Sc3Rb2CuO6 (C2/m) / HSE06 (remark: doubtful: the cell and its end members may not have kept one structure) / ΔH_mix relative to ScCuO2 (R-3m) and ScRbO2 (R-3m) 135.7 meV atom⁻¹